Calculated properties

Compound; Symmetry; Theory; Result
CsCu3O4; Cmmm; DFT-r2SCAN; "largest atomic moment 0.28 μB; magnetisation 0.00 T; size of the spin polarisation at Fermi level 0.00 %"
cubic ordered Cd₀.₅Zn₀.₅Rh; Fm-3m; PET-OMAD-S (machine-learned potential); lowest optical phonon at the zone centre (negative if imaginary) 152.6 cm⁻¹